Simulation summary

a search for surface states (r2SCAN) run on CaTaO2N (space group Pmc21) finished: computed extent of unoccupied surface states into the band gap = 0.00 eV, computed extent of occupied surface states into the band gap = 0.00 eV, computed combined extension of occupied and unoccupied surface states into the gap = 0.00 eV